Simulation summary

Q: What does r2SCAN+rVV10 and r2SCAN give for orthorhombic AgInTeSe in No. 24 (remark: signs depend on the cell's orientation)?
A: The e14 component of the piezoelectric stress tensor is 0.18 C/m², the e25 component of the piezoelectric stress tensor is 0.21 C/m² and the e36 component of the piezoelectric stress tensor is 0.11 C/m².

Task: estimate the DFT (r2SCAN) result for K3LiP2O7 in C2221 (remark: signs depend on the cell's orientation).
Answer: e14 component of the piezoelectric stress tensor 0.03 C/m², e25 component of the piezoelectric stress tensor 0.04 C/m² and e36 component of the piezoelectric stress tensor 0.15 C/m²

Task: estimate the r2SCAN+rVV10 and r2SCAN result for In4AsP3 in P-43m (remark: signs depend on the cell's orientation).
Answer: e14 component of the piezoelectric stress tensor -0.01 C/m²

Q: What does r2SCAN+rVV10 and r2SCAN give for NaBaBi in P-62m (remark: signs depend on the cell's orientation)?
A: The e11 component of the piezoelectric stress tensor is 0.11 C/m².

Q: What does DFT (r2SCAN) give for orthorhombic AgGaS₂ (remark: signs depend on the cell's orientation)?
A: The e15 component of the piezoelectric stress tensor is 0.15 C/m², the e24 component of the piezoelectric stress tensor is 0.16 C/m², the e31 component of the piezoelectric stress tensor is 0.20 C/m², the e32 component of the piezoelectric stress tensor is 0.17 C/m² and the e33 component of the piezoelectric stress tensor is -0.30 C/m².

Task: estimate the DFT (r2SCAN) result for orthorhombic CaO₃ in No. 41 (remark: signs depend on the cell's orientation).
Answer: e15 component of the piezoelectric stress tensor 0.26 C/m², e24 component of the piezoelectric stress tensor 0.31 C/m², e31 component of the piezoelectric stress tensor 0.37 C/m², e32 component of the piezoelectric stress tensor 0.53 C/m² and e33 component of the piezoelectric stress tensor -0.71 C/m²

Task: estimate the r2SCAN+U and HSE06 result for monoclinic Sr₈V₆O₁₉ in No. 5 (remark: signs depend on the cell's orientation).
Answer: e34 component of the piezoelectric stress tensor 0.10 C/m² and e36 component of the piezoelectric stress tensor 0.02 C/m²

Q: What does DFT (r2SCAN) give for monoclinic Zn₂Al₂S₅ in No. 4 (remark: signs depend on the cell's orientation)?
A: The e34 component of the piezoelectric stress tensor is 0.13 C/m² and the e36 component of the piezoelectric stress tensor is 0.01 C/m².

Task: estimate the r2SCAN+rVV10 and r2SCAN result for hexagonal SrP in No. 189 (remark: signs depend on the cell's orientation).
Answer: e11 component of the piezoelectric stress tensor -0.10 C/m²